| formula | symmetry | method | result |
|---|---|---|---|
| VWSi₄ | Cmmm, orthorhombic | PET-OMat-S (machine-learned potential) | frequency of the lowest Γ-point optical mode (negative values denote imaginary frequencies) 174.5 cm-1 |
| Ti3NbH8 | Pm-3m | MS2 | near-Fermi-level density of states (DOS, window half-width ≈ 0.4 eV) 0.454 states/eV per atom; TiH₂–NbH₂ mixing energy (Fm-3m endmembers as reference) 2.634 meV atom⁻¹ |
| Ruddlesden-Popper Sr₂MnO₄ | - | PBE | crystallographic density Dx 5.36 g/cm3; decomposition energy ΔEd (compound minus competing phases) -12 meV atom⁻¹; cohesive energy 5.26 eV per atom |
| SiCH6 | R3 | r2SCAN+D4 | net magnetic moment μ 0.0 μB/atom |